Crystal	Symmetry	Case	Theory	Result	measured
BaBeS2	I-4m2, no. 119	-	r2SCAN+rVV10	computed Kane parameter Ep for the transition across the lowest direct bandgap 1.45 eV	-
F4Ge	I-43m, no. 217	-	rev-vdW-DF2	ρ 2.98 g cm⁻³; formation energy ΔEcp relative to the most competing phases -518 meV/atom	density 3.148 g/cm³ (solid)
LuPtSn	P-62m, no. 189	-	r2SCAN meta-GGA	V/N 20.8 A^3/atom	-
In2NiPd	Fm-3m, no. 225	(110)-oriented surface, NSP calculation	r2SCAN+rVV10	specific surface energy 1.17 J/m2	-